Calculated properties

r2SCAN with HSE06 band edges run on tetragonal chalcocite (Cu2S), O_S, in the growth regime where the defect forms most readily finished: formation energy with Fermi level at valence band top (charge 0) = 1.13 eV, formation energy with Fermi level at valence band top (charge -1) = 3.21 eV, formation energy with Fermi level at valence band top (charge -2) = 4.34 eV
r²SCAN run on KAm2NbO6 [C2/m] finished: distance to the next valence band of its spin = 0.00 eV
r²SCAN run on thenardite-type Cd2SiO4, at a temperature of 600 K finished: cubic forces at classical thermal displacements percent of harmonic = 21, four phonon percent of heat carrying phonons scattering = 17, tunnelling percent of conductivity = 25
r2SCAN with HSE06 band edges run on SrCu2O2 [I41/amd], H_i finished: zero phonon line (hole capture at charge 0) = 1.83 eV, relaxation energy (hole capture at charge 0) = 0.93 eV, emission peak if radiative (hole capture at charge 0) = 0.89 eV, emission width at 300 K (hole capture at charge 0) = 0.56 eV
r²SCAN run on Mn3Fe [Pmmm] finished: plasma frequency = 4.26 eV, rms Fermi velocity = 3.76 ×10⁵ m/s, resistivity times mean free path = 10.9 ×10⁻¹⁶ Ω m², lowest plasma frequency = 2.75 eV, highest plasma frequency = 5.02 eV, resistivity times mean free path along best axis = 7.53 ×10⁻¹⁶ Ω m²
r²SCAN run on La3YZr4O14 [R-3m] finished: bulk over shear modulus = 1.89, longitudinal sound speed = 7.05 km/s, transverse sound speed = 3.93 km/s, mean sound speed = 4.38 km/s, Debye temperature = 540 K, minimum lattice thermal conductivity = 1.4 W/(m K)
r²SCAN run on MgHf2Zr6 [P-6m2] finished: permittivity at 633 nm (ε1) = -4.9, permittivity at 633 nm (ε2) = 20
r2SCAN+rVV10 run on bilayer ZrTeS (remark: this method failed a lab check: work of separation) finished: work of separation = 0.281 J/m²
r²SCAN run on WMnRu2 [Fm-3m] finished: reflectance (450 nm) = 65 %, reflectance (550 nm) = 62 %, reflectance (633 nm) = 60 %, reflectance (650 nm) = 60 %
r²SCAN run on Ba3Pd2In [P21/c] finished: plasma frequency = 1.47 eV, rms Fermi velocity = 1.95 ×10⁵ m/s, resistivity times mean free path = 48.3 ×10⁻¹⁶ Ω m², lowest plasma frequency = 1.19 eV, highest plasma frequency = 1.74 eV, resistivity times mean free path along best axis = 35.9 ×10⁻¹⁶ Ω m²
r²SCAN run on SrCu3Zn2 [Cmcm] finished: colour CIELAB (L*) = 87, colour CIELAB (a*) = 2, colour CIELAB (b*) = 6, colour CIELAB (C*) = 6
r²SCAN run on BaBe2Si2O7 [Pnma] finished: energy above hull = 0.0 meV/atom, cohesive energy = 6.39 eV/atom, density = 4.01 g/cm³ [observed: BaBe2Si2O7 (barylite): density = 4 g/cm³]
r2SCAN with HSE06 band edges run on TiSi2O6 [C2/c], N on O's site, site 8f at 0.12 0.07 0.63, in the growth that favours it most (remark: further charges may be stable) finished: formation energy with Fermi level in mid gap = 2.29 eV
r²SCAN run on ScMgNiPd [F-43m] finished: elastic constant (C11) = 138 GPa, elastic constant (C12) = 95.1 GPa, elastic constant (C44) = 49.5 GPa
r2SCAN+rVV10 shifted to the HSE06 gap run on RaSrI4 [R-3m] finished: refractive index at 589 nm (across c) = 1.99, refractive index at 589 nm (along c) = 1.98
HSE06 run on BaLaPd2Ga2 [P-3m1], Au substituting for Pd, 1 in 8 finished: density of states within about 0.4 eV of the Fermi level = 0.663 states/eV per atom